K2MgBr4 in Cmmm, No. 65
functional: r²SCAN+rVV10
density: 2.78 g/cm³
energy above competing phases: 52 meV/atom
cohesive energy: 3.20 eV/atom

Li3Ag2FeCl8 in C2/m, No. 12
functional: r²SCAN+U
density: 3.32 g/cm³
energy above competing phases: 25 meV/atom